When Li2SiO3 (Cmc21) is calculated with DFT (LDA), the volume of the conventional unit cell is 231.0 Å³, the number of formula units Z is 4 and the volume per atom is 9.626 Å³.